DFT results

A two-dimensional (2D) nanosheet of HfSSe (two layers, parallel, Se over S) was studied in PET-OMat-S+D3(BJ) (machine-learned potential), where its interlayer binding energy of the bilayer equals 0.246 J/m2.
Within HSE, Ag2AlTi (Fm-3m) (remark: without LO-TO splitting) is found to have an ω_max(Γ) of 231 cm⁻¹.
Within r2SCAN with HSE06 band edges, the H_i defect in MgS4Zn3 (P-43m) (in the growth that favours it most) is found to have a formation energy at the VBM for charge state +1 of 0.13 eV and a formation energy at the VBM for charge state -1 of 4.66 eV.
Within GGA-PBEsol, MoN2Ti2V (Imm2) is found to have a frequency of the lowest Γ-point optical mode (negative values denote imaginary frequencies) of 157.1 cm⁻¹.
Within r2SCAN+rVV10, Tl4CaBr6 (R-3c) is found to have a zz component of the Ca electric-field-gradient tensor in its principal axis system of -0.018 ×10²¹ V/m², a Ca-site field-gradient asymmetry parameter of 0.00, an abs(CQ) for Ca of 0.018 MHz, a highest Ca NQR frequency of 0.004 MHz, a zz component of the Br electric-field-gradient tensor in its principal axis system of 2.65 ×10²¹ V/m² and a Br-site field-gradient asymmetry parameter of 0.89.
Within r2SCAN+rVV10, Ba2I6InTl (R3) is found to have a 6s-projected electron count per Tl site in the occupied bands of 2.0, an occupied Tl 6s band center relative to the valence band maximum of -4.34 eV, a 6p-projected electron count per Tl site in the occupied bands of 1.0, a 5p-projected electron count per Ba site in the occupied bands of 6.0, an occupied Ba 5p band center relative to the valence band maximum of -13.11 eV and a 5s-projected electron count per In site in the occupied bands of 2.0.
As4Sr3 (Fdd2) was studied in HSE, where its computed bandgap energy equals 1.2 eV.
The (100) surface plane of tetragonal perovskite O3PbTi (top layer PbO, then TiO2, from the bulk band edges) was studied in r²SCAN, where its surface EA equals 2.5 eV.
Within r2SCAN shifted to the HSE06 gap, P2Rh2Sr (P3221) is found to have a refractive index extrapolated to infinite wavelength of 5.96, an electronic dielectric constant of 35.5, a n(589 nm) of 3.52, a Δn (long-wavelength limit) of 0.441, a birefringence at 589 nm of 1.150 and a direct absorption onset at α = 1 μm⁻¹ of 0.60 eV.
CaCo2Ge2Zn (P-3m1) was studied in r²SCAN, where its reflectance (λ = 450 nm) equals 39 %, its reflectance (λ = 550 nm) equals 50 %, its reflectance (λ = 633 nm) equals 53 % and its reflectance (λ = 650 nm) equals 54 %.
TiO2(100) (P42/mnm) with a Hg3S2Cl2(100) (I213) overlayer was studied in r2SCAN+rVV10, where its interfacial work of separation equals 0.486 J/m2, its shortest interatomic distance across the interface equals 2.16 Å and its interfacial dipole equals -0.246 eV.
Within r²SCAN, Hf2MoPt (Fm-3m) is found to have a Fermi-level density of states of 0.33 per eV per atom.
Within r²SCAN, CdMg2O3 (P-3m1) is found to have a highest longitudinal-optic (LO) polar mode frequency of 647 cm⁻¹.
C15H8O4 (P-1) was studied in r2SCAN+rVV10, where its dNN(H–O) equals 1.00 Å, its dNN(C–H) equals 1.08 Å, its dNN(C–O) equals 1.23 Å and its closest C–C contact distance equals 1.38 Å.
amorphous Ge31Sb11S58 was studied in r2SCAN+rVV10 (remark: a learned potential made the glass), where its mean Z*_Ge equals 2.38 e, its mean Z*_S equals -1.69 e and its mean Z*_Sb equals 2.51 e.
ilmenite-type ZnGeO3 (R-3) was studied in G0W0 from r2SCAN (with r2SCAN's spin-orbit coupling added), where its computed direct QP gap (G₀W₀+SOC) equals 5.22 eV and its computed offset of the smallest direct gap above the band gap in G0W0 with SOC equals 0.22 eV.
LaNiGe2 (Cmcm) was studied in r²SCAN, where its superconducting gap Δ equals 0.046 meV, its London penetration depth λL equals 55 nm, its SC coherence length (ξ) equals 1800 nm, its phonon-enhanced Sommerfeld coefficient equals 6.0 mJ/(K² mol of formula units), its spin-summed Fermi-level DOS equals 0.45 per eV per atom and its plasma frequency ωp equals 4.3 eV.
Ni12Ti3Zr (P4/mmm) was studied in r²SCAN, where its formation energy from the elements equals -0.4 eV per atom.
Within MACE-MPA-0 (machine-learned potential), As3GeInZn (Cm) is found to have a Voigt–Reuss–Hill shear modulus of 22.31 GPa, a Young's modulus (Voigt–Reuss–Hill average) of 59.07 GPa, an isotropic Poisson ratio (VRH) of 0.324, a speed of sound (longitudinal, polycrystalline) of 4.074 km/s, an isotropic aggregate VS of 2.079 km/s and a Debye characteristic temperature from elastic data of 235.3 K.
Within DFT-LDA, a neutral Ba vacancy in BaCuO2 (P4/mmm) (32-atom cell) is found to have a density of electronic states g(E) within roughly 0.4 eV on either side of the Fermi level of 0.743 states/eV per atom.
Ag4BiMg5 (P4/mmm) was studied in r²SCAN, where its ρλ product along the least favorable axis equals 18.8 ×10⁻¹⁶ Ω m².
GeTa2 (I4/mcm) was studied in r²SCAN, where its plasma energy ħω_p equals 3.73 eV, its Fermi-surface rms average of vF equals 3.90 ×10⁵ m/s, its ρλ equals 14.8 ×10⁻¹⁶ Ω m², its min. plasma freq. equals 3.35 eV, its maximum plasma frequency equals 4.39 eV and its electrical resistivity times electron mean free path (ρ·λ) for transport along the best axis equals 10.5 ×10⁻¹⁶ Ω m².
Within HSE, Na2Co(PO4)F (Pbcn) is found to have a largest unsigned sphere-projected magnetic moment among cobalt sites of 2.64 Bohr magnetons.
B2Cr3V (Fmm2) (-0.8% uniaxial strain along [001]) was studied in HSE, where its average volume per atom equals 9 Å3/atom.
CmSCl (P21/c) was studied in r2SCAN+rVV10, where its hole effective mass along the c axis equals 0.39 m0 and its hole eff. mass (b direction) equals 3.8 m0.
Within r²SCAN, Sc5TiIn6 (Immm) is found to have a volume scaling exponent of the magnetic moment of 0.56 and a modulus of hydrostatic compression of 75.0 GPa.
Within r2SCAN+rVV10, La2AuGaSe5 (Cmc21) is found to have an average Bader charge of La of 1.84 e, an average Bader charge of Au of -0.11 e, an average Bader charge of Ga of 1.08 e and an average Bader charge of Se of -0.93 e.
NaH(100) (Fm-3m) on top of SrTe(100) (Fm-3m) was studied in r2SCAN+rVV10 with HSE06 band edges, where its valence band offset Ev(NaH) − Ev(SrTe) equals -0.99 eV and its conduction band offset Ec(NaH) − Ec(SrTe) equals 1.71 eV.
Cd2O8Sn3 (C2/m) (temperature: 300) was studied in Boltzmann equation in PET-MAD, on a structure that the potential relaxed and DFT didn't, where its fractional contribution of the wave-like channel to κph at room temperature from the BTE using a machine-learning potential (MLP) equals 3.52 %, its 4ph share of the total scattering rate of heat-carrying phonons at room temperature (phonon BTE with an ML potential) equals 5.4 %, its Λ50 at room temperature (phonon BTE, MLIP) equals 67.7 nm, its BTE-calculated a-axis lattice thermal conductivity κL at room temperature using a machine learning potential (MLP) equals 6.63 W/m-K, its κL along b at room temperature (BTE, MLIP) equals 8.67 W/m-K and its MLIP-based BTE lattice thermal conductivity along c at room temperature equals 10.52 W/m-K.
HoLi3Sb2 (P-3m1) was studied in r²SCAN, where its Fermi-level density of states equals 0.011 per eV per atom.
Within r2SCAN+rVV10, AcCeS4Tl2 (P2/m) is found to have a mean Bader atomic volume of thallium of 31.8 Å³, a mean Bader atomic volume of cerium of 20.9 Å³, a mean Bader atomic volume of actinium of 24.6 Å³ and a mean Bader atomic volume of sulfur of 31.7 Å³.
As2KMg2Na (P4mm) was studied in HSE, where its computed minimum vertical band gap equals 1.703 eV.